With r²SCAN, we obtain for CdS2O7 (space group P21/c) (at 300 K) a volumetric heat capacity at constant volume of 1.91 MJ/(m³ K). With r²SCAN, we obtain for GeSi2O6 (space group C2/c) (at 300 K) a volumetric heat capacity at constant volume of 1.86 MJ/(m³ K). With r²SCAN, we obtain for LaTaON2 (space group Pmc21) (at 600 K) a volumetric heat capacity at constant volume of 2.89 MJ/(m³ K). With r²SCAN, we obtain for La2(CN2)3 (space group C2/m) (at 300 K) a volumetric heat capacity at constant volume of 1.86 MJ/(m³ K) and a percentage ratio of third-order to harmonic forces under classical thermal sampling of 15. With r²SCAN, we obtain for LiAlB14 (space group Imma) (at 600 K) a volumetric heat capacity at constant volume of 4.37 MJ/(m³ K). With r2SCAN+U, we obtain for eldfellite (NaFe(SO4)2) (at 300 K) a volumetric heat capacity at constant volume of 2.22 MJ/(m³ K). Calculations on BaGa2SiO6 (space group C2/c) (at 300 K) with r²SCAN yield a volumetric heat capacity at constant volume of 2.05 MJ/(m³ K) and a percentage ratio of third-order to harmonic forces under classical thermal sampling of 15. With r2SCAN+U, we obtain for GaTiF6 (space group P-1) (at 300 K) a volumetric heat capacity at constant volume of 2.73 MJ/(m³ K).